DFT results

Cr in Pm-3n | DFT (r2SCAN) | free-carrier plasma frequency 3.68 eV | v$_{F}$,rms 3.70 ×10⁵ m/s | interconnect figure of merit ρλ 14.1 ×10⁻¹⁶ Ω m²